First-principles data

According to DFT (PBE), rutile germanium(IV) oxide has a cell volume (6 atoms) of 58.71 Å³.